When BaBi2Mo4O16 (space group C2/c, #15) (at 300 K) is calculated with r²SCAN, the size of cubic forces relative to harmonic forces in per cent for classical thermal motion is 14, the percent 4-phonon contribution to τ⁻¹ of heat-carrying phonons is 10 and the percentage of κ_lat carried by phonon coherences is 46.